Simulation summary

Task: estimate the r²SCAN with HSE06 band edges result for F on O's site in M'-LuTaO4 in P2/c (site 4g at 0.25 0.08 0.59).
Answer: emission width at 300 K (hole capture at charge 0) 0.65 eV

Q: What does r²SCAN with HSE06 band edges give for the O vacancy in LiNbO3-type LiTaO3 (remark: further charges may be stable)?
A: The emission width at 300 K (hole capture at charge +1) is 0.70 eV.